Simulation summary

Formula & Symmetry & Method & Remark & Result \\
\hline
CoAlF6 & R-3 & PET-OMat-S (machine-learned potential) & - & cell volume (hexagonal axes, 24 atoms) 286.3 Å³ \\
TlVBr$_{6}$ & No. 12 & PBEsol & - & cell volume 506.9 Å³; number of atoms in the cell 16 \\
ScMnFe$_{4}$Si$_{4}$ & No. 26 & r2SCAN & - & cell volume 253.2 Å³; number of formula units Z 2; volume per atom 12.66 Å³ \\
Zr$_{3}$PdPtNiAl$_{3}$ & No. 174 & PBEsol & - & cell volume (9 atoms) 151.1 Å³ \\
Cs$_{3}$TlNp$_{2}$Se$_{6}$ & No. 12 & r2SCAN+rVV10 & - & cell volume 824.2 Å³; number of atoms in the cell 24 \\
Hg$_{6}$ZnS$_{7}$ & No. 119 & LDA & - & cell volume 668.1 Å³; number of atoms in the cell 28 \\
NaAcS2 & I41/amd & r2SCAN & - & cell volume 444.3 Å³; number of formula units Z 4 \\
In5GaPSb4As & Cm & WC & - & cell volume (24 atoms) 751.1 Å³ \\
Fe$_{3}$Cd & No. 223 & r2SCAN & - & cell volume (Z = 2) 113.2 Å³; volume per atom 14.15 Å³ \\
Ca$_{3}$Hf$_{3}$MoN$_{8}$ & No. 166 & r2SCAN & - & cell volume (hexagonal axes, 45 atoms) 597.6 Å³ \\
Li2FeSiO4 & Pmn21 & r2SCAN+U & - & cell volume 164.2 Å³; number of formula units Z 2 \\
zinc silicon nitride & No. 156 & PET-MAD-S 1.6 (machine-learned potential) & - & cell volume 41.75 Å³; number of atoms in the cell 4 \\
Ti$_{2}$SbSe$_{2}$ & No. 166 & r2SCAN+rVV10 & - & cell volume (hexagonal axes, Z = 3) 334.5 Å³; volume per atom 22.30 Å³ \\
VRh$_{2}$Ni & No. 123 & AM05 & - & cell volume (4 atoms) 49.63 Å³; volume per atom 12.41 Å³ \\
Cs$_{2}$PtC$_{2}$ & No. 164 & r2SCAN & - & cell volume 146.8 Å³; number of atoms in the cell 5; volume per atom 29.36 Å³ \\
MnFe$_{5}$ & No. 65 & r2SCAN & - & cell volume (Z = 2) 147.5 Å³ \\
TaPt7 & P4/mmm & r2SCAN & - & cell volume 123.6 Å³; number of atoms in the cell 8; volume per atom 15.45 Å³ \\
Cs2HgPb & I-42m & r2SCAN+rVV10 & - & cell volume 1643 Å³; number of formula units Z 8 \\
full-Heusler Co$_{2}$MnSn & - & MS2 & - & cell volume (Z = 4) 206.9 Å³ \\
Sc2RhCu & Pmma & r2SCAN & - & cell volume 134.2 Å³; number of atoms in the cell 8 \\
lanthanum carbide & No. 69 & r2SCAN & - & cell volume 205.6 Å³; number of atoms in the cell 12; volume per atom 17.13 Å³ \\
Hf3SiO8 & I-42m & HSE06 & - & cell volume 253.1 Å³; number of formula units Z 2 \\
stannite CuZn$_{2}$GaSe$_{4}$ & No. 121 & r2SCAN & - & cell volume 356.3 Å³; number of atoms in the cell 16 \\
Hf$_{2}$MnCo$_{3}$ & No. 194 & PET-OMat-S (machine-learned potential) & not the ground state & cell volume (Z = 2) 163.8 Å³ \\
ordered Sn$_{0.5}$Ge$_{0.25}$Si$_{0.25}$ & No. 5 & rev-vdW-DF2 & - & cell volume 453.5 Å³; number of atoms in the cell 16; volume per atom 28.35 Å³ \\
lonsdaleite-type elemental tin & - & rSCAN & - & cell volume (4 atoms) 141.3 Å³ \\
Ga2AlSbAs2 & I-4m2 & r2SCAN & - & cell volume (Z = 2) 297.3 Å³ \\
PbRhCl$_{6}$ & No. 166 & r2SCAN & - & cell volume (hexagonal axes, 24 atoms) 759.9 Å³ \\
NaAsH2 & Cm & r2SCAN & - & cell volume 132.5 Å³; number of formula units Z 2 \\
InN & F-43m & MS2 & - & cell volume (8 atoms) 124.3 Å³; volume per atom 15.53 Å³ \\
Cu16Ta3Nb12WO48 & C2 & r2SCAN & - & cell volume 2200 Å³; number of formula units Z 2; volume per atom 13.75 Å³ \\
Sm5Ir2O12 & I41/a & r2SCAN & - & cell volume 1987 Å³; number of formula units Z 8 \\